{"formula": "YZnAl3", "sg": "I4mm", "xc": "DFT (r2SCAN)", "interband ε2 (3 eV)": 24, "interband ε2 (5 eV)": 6.1}
{"formula": "NiSc3Ge3", "sg": "C2/m, No. 12", "xc": "DFT (r2SCAN)", "interband ε2 (0.5 eV)": 57, "interband ε2 (0.75 eV)": 45, "interband ε2 (1 eV)": 33, "interband ε2 (1.25 eV)": 16, "interband ε2 (1.5 eV)": 14, "interband ε2 (2 eV)": 15}